Formula	Symmetry	Case	Method	Result
SrCuSeF	P4/nmm	(101) surface, ending in Se over CuF	r2SCAN	offset of occupied surface levels above the VB edge 0.25 eV; energy of the lowest unoccupied surface state below the CBM 0.11 eV; isotropic surface stress f (tensile positive) 0.5 N/m
tetragonal SiS2	I-42d	(110) surface, ending in S over Si	r2SCAN	offset of occupied surface levels above the VB edge 0.60 eV; energy of the lowest unoccupied surface state below the CBM 0.11 eV; isotropic surface stress f (tensile positive) 0.1 N/m
Ta2MoO6	C2/m, monoclinic	(1 0 0) face, outermost layer Mo, subsurface O	r2SCAN	offset of occupied surface levels above the VB edge 0.13 eV; isotropic surface stress f (tensile positive) -3.6 N/m
C2H5CdN3O5S	P-1, triclinic	(1 1 0) face, outermost layer H, subsurface H, H, H, O, O, CN and H	r2SCAN+rVV10	offset of occupied surface levels above the VB edge 0.30 eV; energy of the lowest unoccupied surface state below the CBM 0.21 eV; isotropic surface stress f (tensile positive) 0.0 N/m